Compound	Symmetry	Functional	Result
RbAuI₄O₁₂	#5	r²SCAN	unit cell volume 594.2 Å³; number of atoms in the cell 36; volume per atom 16.51 Å³
SrAlSi	P4/nmm	rev-vdW-DF2	unit cell volume 141.1 Å³; number of atoms in the cell 6; volume per atom 23.51 Å³
Ca3ScAlSb4	Pnma	r²SCAN	unit cell volume (36 atoms) 1052 Å³; volume per atom 29.23 Å³
GaYN2	P3m1	PET-OMAD-S (machine-learned potential)	unit cell volume 58.53 Å³; number of atoms in the cell 4
AcTe₂S	#63	r²SCAN+rVV10	unit cell volume (16 atoms) 484.5 Å³
orthorhombic iridium monosilicide	-	RPBE	unit cell volume 116.6 Å³; number of atoms in the cell 8
CsRbSn₂O₃	#166	r²SCAN+rVV10	unit cell volume (hexagonal axes) 509.0 Å³; number of formula units Z 3; volume per atom 24.24 Å³
MgTe (magnesium telluride)	#166	LDA	unit cell volume (hexagonal axes, Z = 6) 372.9 Å³